| formula | space group | system | method | remark | share of the density of states projected onto magnetic ions at the poorer gap edge in dynamical mean-field theory (0 if there is no gap or a wide band sets it) [%] | electronic heat capacity coefficient by DMFT [mJ/(mol K²)] | expt. |
|---|---|---|---|---|---|---|---|
| Cr3MnSi4 | R3 | double counting: fixed, bands: r2scan, kelvin: 600 | r²SCAN+DMFT at 600 K with a fixed double counting | - | 0.00 | 41.6 | - |
| Sc8Ti10N21 (scandium titanium nitride) | Cm | double counting: fixed, bands: r2scan, kelvin: 600 | r²SCAN+DMFT at 600 K with a fixed double counting | - | 0.00 | 8 | - |
| CoNiSi | Pnma | - | PBEsol+DMFT at 600 K with a fixed double counting | - | 0.00 | 9.48 | - |
| ZrTi3CrMn3Fe4 | Pm | double counting: fixed, bands: pbesol, kelvin: 600 | PBEsol+DMFT at 600 K with a fixed double counting | - | 0.00 | 91 | - |
| Ti3WC4 (titanium tungsten carbide) | R-3m | - | r²SCAN+DMFT at 600 K with a fixed double counting | - | 0.00 | 4.08 | - |
| intermetallic Ti3NbAl2 | P-3m1 | - | PBEsol+DMFT at 600 K with a fixed double counting | - | 0.00 | 19.38 | - |
| NdCoIn2 | Pmma | double counting: fixed, bands: r2scan, kelvin: 600 | r²SCAN+DMFT at 600 K with a fixed double counting | 4f levels left out | 0.00 | 21.6 | - |
| Ti2Co3CuIn2 | Pn-3m | double counting: fixed, bands: r2scan, kelvin: 600 | r²SCAN+DMFT at 600 K with a fixed double counting | - | 0.00 | 29.6 | - |
| Hf5TiC6 (hafnium titanium carbide) | C2/m | - | PBEsol+DMFT at 600 K with a fixed double counting | - | 0.00 | 4.13 | - |
| HfTi5C5 (hafnium titanium carbide) | C2/m | - | r²SCAN+DMFT at 600 K with a fixed double counting | - | 0.00 | 9.7 | - |
| D011 nickel trialuminide (NiAl3) | - | - | r²SCAN+DMFT at 600 K with a fixed double counting | - | 0.00 | 2.44 | - |
| L12 TiNi3 | - | - | PBEsol+DMFT at 600 K with a fixed double counting | - | 0.00 | 3.6 | - |
| FeAlGe (iron aluminum germanide) | P4/nmm | double counting: fixed, bands: pbesol, kelvin: 600 | PBEsol+DMFT at 600 K with a fixed double counting | - | 0.00 | 7.8 | - |
| intermetallic Y2NiIr | P2_1/m | - | r²SCAN+DMFT at 600 K with a fixed double counting | - | 0.00 | 5.6 | - |
| V4Mn4C | P4/mmm | double counting: fixed, bands: r2scan, kelvin: 600 | r²SCAN+DMFT at 600 K with a fixed double counting | - | 0.00 | 20.7 | - |
| Y4Fe3CoB4 | P-4m2 | - | PBEsol+DMFT at 600 K with a fixed double counting | - | 0.00 | 56 | - |
| Sc2Co2NiCuIn2 | P-4m2 | double counting: fixed, bands: r2scan, kelvin: 600 | r²SCAN+DMFT at 600 K with a fixed double counting | - | 0.00 | 24.8 | - |
| Ti4TaB6 (titanium tantalum boride) | Amm2 | double counting: fixed, bands: r2scan, kelvin: 600 | r²SCAN+DMFT at 600 K with a fixed double counting | - | 0.00 | 9.3 | - |
| intermetallic Fe3Al5 | P4/mmm | double counting: fixed, bands: pbesol, kelvin: 600 | PBEsol+DMFT at 600 K with a fixed double counting | - | 0.00 | 17.6 | - |
| intermetallic NiRh3Zn4 | P4/mmm | - | PBEsol+DMFT at 600 K with a fixed double counting | - | 0.00 | 9.92 | - |
| MgFe3Cu2Al4 | P4/mmm | double counting: fixed, bands: pbesol, kelvin: 600 | PBEsol+DMFT at 600 K with a fixed double counting | - | 0.00 | 38 | - |
| intermetallic Fe5Co3Al20 | Amm2 | double counting: fixed, bands: pbesol, kelvin: 600 | PBEsol+DMFT at 600 K with a fixed double counting | - | 0.00 | 76 | - |
| Ti3Si4 (titanium silicide) | Cmcm | - | r²SCAN+DMFT at 600 K with a fixed double counting | - | 0.00 | 8.4 | - |
| Ti2Mn3CoGa2 | Pn-3m | double counting: fixed, bands: r2scan, kelvin: 600 | r²SCAN+DMFT at 600 K with a fixed double counting | - | 0.00 | 64 | - |
| Sc2Zr2Co2In5 | P2/m | - | PBEsol+DMFT at 600 K with a fixed double counting | - | 0.00 | 18.3 | - |
| iron digermanide (FeGe2) | Fm-3m | - | PBEsol+DMFT at 600 K with a fixed double counting | - | 0.00 | 14.7 | - |
| intermetallic NiPt | I4_1/amd | double counting: fixed, bands: pbesol, kelvin: 600 | PBEsol+DMFT at 600 K with a fixed double counting | - | 0.00 | 16.2 | Pt0.5Ni0.5 (alloy, disordered fcc, Fm-3m): Sommerfeld coefficient 12.81 mJ/(mol K²) (polycrystal, disordered, low-temperature specific heat) |
| YCo2B6 (yttrium cobalt boride) | Immm | - | PBEsol+DMFT at 600 K with a fixed double counting | - | 0.00 | 7.2 | - |
| Mg2Co2H (magnesium cobalt hydride) | P4/mmm | double counting: fixed, bands: pbesol, kelvin: 600 | PBEsol+DMFT at 600 K with a fixed double counting | - | 0.00 | 39.0 | - |
| intermetallic La12Co6Sn | Im-3 | double counting: fixed, bands: pbesol, kelvin: 600 | PBEsol+DMFT at 600 K with a fixed double counting | - | 0.00 | 25 | - |
| ZrTa3C4 (zirconium tantalum carbide) | R-3m | double counting: fixed, bands: r2scan, kelvin: 600 | r²SCAN+DMFT at 600 K with a fixed double counting | - | 0.00 | 5.04 | - |
| Co3Ni2Cu8 | R-3m | double counting: fixed, bands: pbesol, kelvin: 600 | PBEsol+DMFT at 600 K with a fixed double counting | - | 0.00 | 127 | - |